Simulation summary

| compound | symmetry | functional | result |
|---|---|---|---|
| Fe$_4$CoSiB$_2$ | I4/mcm, no. 140 | r2SCAN + spin-orbit coupling | orbital contribution to the Co magnetic moment with spins oriented along the c axis 0.068 Bohr magnetons; orbital moment μ$_L$ of Co for spins parallel to the a axis 0.066 Bohr magnetons |
| CrNi$_7$ | Fm$\bar{3}$m, no. 225 | r2SCAN + spin-orbit coupling | orbital moment μ$_L$ of Cr for spins parallel to the a axis 0.002 Bohr magnetons |
| MgZr2Co2 | P4/mbm | r2SCAN + spin-orbit coupling | orbital contribution to the Zr magnetic moment with spins oriented along the c axis 0.002 Bohr magnetons; orbital contribution to the Co magnetic moment with spins oriented along the c axis 0.056 Bohr magnetons; orbital moment μ$_L$ of Zr for spins parallel to the a axis -0.001 Bohr magnetons; orbital moment μ$_L$ of Co for spins parallel to the a axis 0.050 Bohr magnetons |
| Cr$_4$ZnC$_2$As | P$\bar{6}$m2, no. 187 | r2SCAN + spin-orbit coupling | orbital moment μ$_L$ of As for spins parallel to the a axis 0.001 Bohr magnetons |
| MnRhPdZn | F$\bar{4}$3m, no. 216 | r2SCAN + spin-orbit coupling | μ$_{orb}$ of Rh (spins ∥ [1 $\bar{1}$ 1]) -0.019 Bohr magnetons; μ$_{orb}$ of Pd (spins ∥ [1 $\bar{1}$ 1]) 0.001 Bohr magnetons; μ$_{orb}$ of Rh (spins ∥ [110]) -0.004 Bohr magnetons; μ$_{orb}$ of Pd (spins ∥ [110]) 0.004 Bohr magnetons |
| Ti$_5$CoSn$_3$ | P6$_3$/mcm, no. 193 | r2SCAN + spin-orbit coupling | orbital contribution to the Co magnetic moment with spins oriented along the c axis 0.071 Bohr magnetons; orbital moment μ$_L$ of Co for spins parallel to the a axis 0.062 Bohr magnetons |
| NbFe$_2$Pd$_6$ | C2/m, no. 12 | r2SCAN + spin-orbit coupling | Nb orbital moment for magnetization along [1 0 0.45] -0.005 Bohr magnetons; Nb orbital magnetic moment (spin quantization axis along b) -0.009 Bohr magnetons |
| Hf$_3$Mn$_2$Co$_7$ | R$\bar{3}$m, no. 166 | r2SCAN + spin-orbit coupling | orbital contribution to the Mn magnetic moment with spins oriented along the c axis 0.003 Bohr magnetons |
| MgCrIr₄Ga₂ | P4/mmm, tetragonal | r2SCAN + spin-orbit coupling | orbital contribution to the Cr magnetic moment with spins oriented along the c axis 0.053 Bohr magnetons; orbital moment μ$_L$ of Cr for spins parallel to the a axis 0.042 Bohr magnetons |
| AgMnTe2 | P21/m | r2SCAN + spin-orbit coupling | μ$_{orb}$ of Ag (spins ∥ [302]) 0.001 Bohr magnetons; Ag orbital moment for magnetization along [−0.56 0 1] -0.004 Bohr magnetons |
| NiVSe$_2$ | P2$_1$/c, no. 14 | r2SCAN + spin-orbit coupling | Ni orbital moment for magnetization along [1 0 −0.11] 0.013 Bohr magnetons; V orbital moment for magnetization along [1 0 −0.11] -0.017 Bohr magnetons; Ni orbital magnetic moment (spin quantization axis along b) 0.004 Bohr magnetons; V orbital magnetic moment (spin quantization axis along b) -0.011 Bohr magnetons |
| CrFeIr$_2$ | P4/mmm, no. 123 | r2SCAN + spin-orbit coupling | orbital contribution to the Cr magnetic moment with spins oriented along the c axis 0.031 Bohr magnetons; orbital contribution to the Fe magnetic moment with spins oriented along the c axis 0.073 Bohr magnetons; orbital moment μ$_L$ of Cr for spins parallel to the a axis 0.069 Bohr magnetons; orbital moment μ$_L$ of Fe for spins parallel to the a axis 0.075 Bohr magnetons |